* monoclinic Y2MnO2Se2 (#12): r2SCAN + SOC MCA constant 0.25 MJ/m³, magnetic anisotropy ΔE 0.20 meV per magnetic atom